Computed values

NbGaSi [Cmcm]
functional: r²SCAN
bare plasma frequency ω_pl: 3.33 eV
v_F,rms: 5.51 ×10⁵ m/s
ρλ: 25.2 ×10⁻¹⁶ Ω m²
minimum unscreened plasma frequency: 2.58 eV
maximum plasma energy ħω_p: 4.16 eV
ρ_0λ along the best axis: 16.6 ×10⁻¹⁶ Ω m²

VSe [P63/mmc]
functional: HSE
electronic contribution to the dielectric constant: 8.22
index of refraction: 2.87
optical birefringence: 0.144
sub-bandgap reflectance: 0.233
electronic polarisability: 6.21 Å³ per formula unit

Ti3Pt4Sb4 [I-42m], at 600 K
functional: r²SCAN
frequency at which the normalised accumulated lattice thermal conductivity reaches 50%: 45 cm^-1
frequency at which the normalised accumulated lattice thermal conductivity reaches 90%: 84 cm^-1

Nd3Ni13B2 [P6/mmm, no. 191]
functional: GGA-PBEsol
enthalpy of formation: -0.4 eV per atom

Ca5MgTe6 [C2/m, no. 12], substitutional manganese impurity at the magnesium site (Mn_Mg)
functional: r2SCAN+rVV10 with HSE06 band edges
unpaired electron number in the q = 0 state: 5

Sr6RhAg2 [P21/c]
functional: r²SCAN
compression modulus: 20 GPa

TaMn2Pt [P4/mmm, no. 123]
functional: r²SCAN
CIE L*: 81
CIELAB red-green coordinate a*: -2
yellowness (b*): 3
C*_ab: 3

Ta3Se4 [P63/m, no. 176]
functional: r²SCAN
compression modulus: 83 GPa

BaSb2S4 [P21/c, no. 14]
functional: r2SCAN+rVV10 shifted to the HSE06 gap
refractive index extrapolated to infinite wavelength: 2.83
electronic contribution to the dielectric constant: 8.03
index of refraction at 589 nm: 3.24
long-wavelength refractive-index anisotropy: 0.325
birefringence at a wavelength of 589 nm: 0.545
photon energy hν at the 1 per micron onset of direct absorption: 2.32 eV

CdMnIn4O8 [F-43m, no. 216]
functional: r2SCANh
atomic volume: 13 Å³/atom

WRu5N3 [P3m1]
functional: GGA-PBEsol
density of states within about 0.2 eV of the Fermi energy: 0.996 states/eV per atom

Mg2Ni2Ge3 [C2/m, no. 12]
functional: r²SCAN
shear modulus: 43.0 GPa
E: 113 GPa
Poisson coefficient: 0.31
density ρ: 5.93 g/cm3
bulk modulus under hydrostatic loading: 98.8 GPa
universal anisotropy index (5G_V/G_R + K_V/K_R − 6): 0.55

BiCuO4 [Cmmm, no. 65], (001)-plane biaxial strain: -0.5%
functional: WC
density of states within about 0.2 eV of the Fermi energy: 0.398 states/eV per atom

ZrIn3 [I4/mmm, no. 139], (1 0 1) facet, a half layer of In termination above In, In and Zr
functional: r²SCAN
workfunction: 4.3 eV

SrPdIn [Pnma, no. 62], (0 0 1) facet, In termination above Pd
functional: r²SCAN
isotropic part of the surface stress tensor (positive for tension): 0.2 N/m

pseudobrookite cobalt dititanate
functional: HSE06, on the structure from r2SCAN+U, of the electrons alone, at long wavelengths
HSE06 refractive index: 2.193
Δn (HSE06): 0.101

Fe2Rh3Al5 [P4/mmm]
functional: r²SCAN
atomic volume: 13 Å³/atom

ordered In0.5Al0.5Sb [I-42d, no. 122], T = 300 K
functional: r2SCAN+rVV10
frequency at which the normalised accumulated lattice thermal conductivity reaches 50%: 27 cm^-1
frequency at which the normalised accumulated lattice thermal conductivity reaches 90%: 70 cm^-1

amorphous Lu0.7Al0.3O1.5/4H-SiC interface
functional: r2SCAN with hybrid band edges
remark: a learned potential made the glass
ΔE_v (barrier for holes): 2.429 eV

ordered Ta0.5Nb0.5S2 [Pm, no. 6]
functional: HSE
maximum absolute site-projected moment within Nb spheres: 0.54 Bohr magnetons
maximum absolute site-projected moment within Ta spheres: 0.12 Bohr magnetons

Ca2TeI2 [R-3m, no. 166]
functional: HSE
calculated direct band gap: 4.20 eV
bandgap calculated with spin–orbit coupling (SOC): 3.12 eV
calculated min. direct gap (incl. SOC): 4.07 eV

ordered Na0.5Li0.5PbCl3 [R3, no. 146]
functional: r2SCAN+rVV10
average Bader charge of Na: 0.87 e
average Bader charge of Li: 0.92 e
average Bader charge of Pb: 1.35 e
average Bader charge of Cl: -0.75 e

HfCoNi4 [F-43m, no. 216], lattice parameters set to HfPtNi4 values
functional: PBEsol+DMFT
highest long-lived on-site d-electron moment in the paramagnetic (PM) phase: 1.597 Bohr magnetons
max. instantaneous d moment: 1.842 Bohr magnetons

Sc3TiIr4 [P4/mmm]
functional: r²SCAN
calculated band-gap energy: 0.0 eV